DFT results

Formula, Symmetry, Method, Result
GePo, P2₁3, r2SCAN+rVV10, net spin moment 0.00 μB/atom
Sc₂CBr₂, P-3m1, r2SCAN+rVV10 shifted to the HSE06 gap, computed absorption threshold measured from the band-gap energy 0.53 eV; photon energy hν at the 10 per micron onset of direct absorption 2.04 eV; direct-transition absorption coefficient α(589 nm) 20 per μm; ideal PCE at 0.5 μm absorber thickness (direct transitions only) 15.4 %